Computed values

r2SCAN predicts that tetragonal Ca2MgIn9 [P4/mmm] has an energy above the convex hull of 25 meV atom⁻¹, an E_coh per atom of 2.59 eV/atom, an electronic density of states at the Fermi level N(EF) of 0.43 per eV per atom, a bare linear specific-heat coefficient γb of 12.0 mJ/(mol K²) and a ρ of 6.23 g/cc.
r2SCAN+U predicts that tetragonal ScSnMoO6 [P42nm] has a CV,m at 50 K of 17.1 J/(mol K), a CV,m at 100 K of 59.4 J/(mol K), a CV,m at 200 K of 129.6 J/(mol K), a CV,m at 298 K of 167.4 J/(mol K), a CV,m at 600 K of 207.0 J/(mol K) and a CV,m at 1000 K of 217.8 J/(mol K).
r2SCAN predicts that tetragonal Hf3Pd2Zn [P4mm] has an energy above the convex hull of 43 meV atom⁻¹, an E_coh per atom of 5.30 eV/atom, an electronic density of states at the Fermi level N(EF) of 0.54 per eV per atom, a bare linear specific-heat coefficient γb of 7.56 mJ/(mol K²), a ρ of 12.54 g/cc and a formation enthalpy with spin-orbit coupling of -0.507 eV/atom.
r2SCAN+U gives orthorhombic MgNiPt2O6 [Cmmm] a CV,m at 50 K of 19 J/(mol K), a CV,m at 100 K of 60 J/(mol K), a CV,m at 200 K of 131 J/(mol K), a CV,m at 298 K of 176 J/(mol K), a CV,m at 600 K of 226 J/(mol K) and a CV,m at 1000 K of 240 J/(mol K).
r2SCAN predicts that K2CdAu4S4 [Ibam] has a lattice vibrational entropy at 50 K of 111 J/(mol K), a lattice vibrational entropy at 100 K of 221 J/(mol K), a lattice vibrational entropy at 200 K of 372 J/(mol K), a lattice vibrational entropy at 298 K of 472 J/(mol K), a lattice vibrational entropy at 600 K of 657 J/(mol K) and a lattice vibrational entropy at 1000 K of 795 J/(mol K).
r2SCAN+U, harmonic predicts that tetragonal Ra2SrMoO6 [I4/m] has a vibrational contribution to the entropy at T = 298 K from r2SCAN with a Hubbard U correction of 289 J/(mol K), a lowest phonon frequency at cell-doubling wave vectors (r2SCAN+U, negative if imaginary) of 43 cm⁻¹, a ratio of upper to lower edge of the lowest phonon band gap (r2SCAN+U, 1 if no gap) of 1.33, an ω_max(Γ) (r2SCAN+U, no LO-TO splitting) of 785 cm⁻¹, a r2SCAN+U most negative phonon frequency (0 if no imaginary modes) of 0 cm⁻¹ and a minimum Γ-point optical phonon frequency using r2SCAN with a Hubbard U correction (imaginary modes negative) of 34 cm⁻¹.
PBEsol+DMFT gives CoGe2 [I4/mcm] a coefficient of the T-linear term in the electronic heat capacity of 3.984 mJ/(mol K²).
r2SCAN gives trigonal Mg6Pt2Ag [P-3m1] an energy above the convex hull of 67 meV atom⁻¹, an E_coh per atom of 3.22 eV/atom, an electronic density of states at the Fermi level N(EF) of 0.35 per eV per atom, a bare linear specific-heat coefficient γb of 7.38 mJ/(mol K²), a ρ of 6.76 g/cc and a formation enthalpy with spin-orbit coupling of -0.486 eV/atom.
r2SCAN predicts that cubic URh2Zn20 [Fd-3m] has an energy above the convex hull of 12 meV atom⁻¹, an E_coh per atom of 2.20 eV/atom, an electronic density of states at the Fermi level N(EF) of 0.30 per eV per atom, a bare linear specific-heat coefficient γb of 16.6 mJ/(mol K²), a ρ of 8.34 g/cc and a formation enthalpy with spin-orbit coupling of -0.212 eV/atom.
r2SCAN+U gives orthorhombic rubidium manganate (Rb2MnO4) [Pnma] a CV,m at 50 K of 58.8 J/(mol K), a CV,m at 100 K of 93.1 J/(mol K), a CV,m at 200 K of 123.9 J/(mol K), a CV,m at 298 K of 140.0 J/(mol K), a CV,m at 600 K of 161.7 J/(mol K) and a CV,m at 1000 K of 169.4 J/(mol K).
PBEsol+DMFT predicts that orthorhombic Ti2I5Br [Amm2] (+3% biaxial strain in the (001) plane) has a coefficient of the T-linear term in the electronic heat capacity of 53.528 mJ/(mol K²).
r2SCAN+rVV10 gives triclinic RbNaInI6 [P1] an energy above the convex hull of 38 meV atom⁻¹, an E_coh per atom of 2.45 eV/atom, an electronic density of states at the Fermi level N(EF) of 0.06 per eV per atom, a bare linear specific-heat coefficient γb of 1.17 mJ/(mol K²), a ρ of 4.54 g/cc and a formation enthalpy with spin-orbit coupling of -0.958 eV/atom.
r2SCAN predicts that monoclinic NaSr2AlP3 [C2/m] has a CV,m at 50 K of 45.5 J/(mol K), a CV,m at 100 K of 100.1 J/(mol K), a CV,m at 200 K of 144.9 J/(mol K), a CV,m at 298 K of 159.6 J/(mol K), a CV,m at 600 K of 170.8 J/(mol K) and a CV,m at 1000 K of 172.9 J/(mol K).
PBEsol+DMFT gives tetragonal Mg2Rh4ZnSi [P4/mmm] a coefficient of the T-linear term in the electronic heat capacity of 6.280 mJ/(mol K²).
r2SCAN+U predicts that tetragonal CrSnSbO6 [P42nm] has a CV,m at 50 K of 14.4 J/(mol K), a CV,m at 100 K of 53.1 J/(mol K), a CV,m at 200 K of 120.6 J/(mol K), a CV,m at 298 K of 160.2 J/(mol K), a CV,m at 600 K of 204.3 J/(mol K) and a CV,m at 1000 K of 216.9 J/(mol K).
r2SCAN gives BaPd5P2 [Immm] an energy above the convex hull of 21 meV atom⁻¹, an E_coh per atom of 4.37 eV/atom, an electronic density of states at the Fermi level N(EF) of 0.63 per eV per atom, a bare linear specific-heat coefficient γb of 12.00 mJ/(mol K²) and a ρ of 8.48 g/cc.
a learned potential, quasi-harmonic to first order, at constant pressure, on a structure that the potential relaxed and DFT didn't gives cubic PmPd4Ag [F-43m] a constant-pressure heat capacity at 300 K from a machine-learning potential of 147.6 J/(mol K).
PBEsol gives cubic Ti6In2CN [Fm-3m] a directionally averaged linear coefficient of thermal expansion (CTE) at 300 K of 7.398 10⁻⁶/K, a Gruneisen gamma at 300 K of 1.474, a Cp(300 K) of 218.0 J/(mol K) and an entropy at 298.15 K of 249.9 J/(mol K).
PET-MAD, harmonic, on a structure that the potential relaxed and DFT didn't predicts that HfTi2N4 [C2/m] has a MLIP ratio of the top to the bottom of the first phonon gap (1 if gapless) of 1, a MLIP zero-point energy E_ZPE of 78.3 meV atom⁻¹ and a vibrational entropy at 298 K from a machine-learning potential of 109.9 J/(mol K).
r2SCAN gives Y4NiPd3 [Pmm2] an energy above the convex hull of 11 meV atom⁻¹, an E_coh per atom of 4.95 eV/atom, an electronic density of states at the Fermi level N(EF) of 0.65 per eV per atom, a bare linear specific-heat coefficient γb of 12.32 mJ/(mol K²) and a ρ of 6.99 g/cc.
r2SCAN+U gives orthorhombic FePdPt2O6 [Cmmm] a lattice vibrational entropy at 50 K of 10 J/(mol K), a lattice vibrational entropy at 100 K of 41 J/(mol K), a lattice vibrational entropy at 200 K of 112 J/(mol K), a lattice vibrational entropy at 298 K of 176 J/(mol K), a lattice vibrational entropy at 600 K of 322 J/(mol K) and a lattice vibrational entropy at 1000 K of 442 J/(mol K).
harmonic phonons (r2SCAN+U, with PBEsol+U's Born charges) predicts that quadruple perovskite SrCu3Sn4O12 has a ratio of upper to lower edge of the lowest phonon band gap (r2SCAN+U, 1 if no gap) of 1.07, a r2SCAN+U ZPE of 65.2 meV atom⁻¹, a vibrational contribution to the entropy at T = 298 K from r2SCAN with a Hubbard U correction of 384 J/(mol K) and a vibrational heat capacity Cv at 298 K from r2SCAN+U harmonic phonons of 386 J/(mol K).
r2SCAN predicts that orthorhombic Tb2ReB6 [Pbam] (remark: 4f levels left out) has an energy above the convex hull of 0.0 meV atom⁻¹, an electronic density of states at the Fermi level N(EF) of 0.18 per eV per atom, a bare linear specific-heat coefficient γb of 3.87 mJ/(mol K²), a ρ of 9.61 g/cc and a formation enthalpy with spin-orbit coupling of -0.669 eV/atom.
PBEsol+DMFT predicts that a (110) thin film of HfFeRhAl (about 9 Å thick, with Ga for the outermost Al) has a coefficient of the T-linear term in the electronic heat capacity of 11.600 mJ/(mol K²).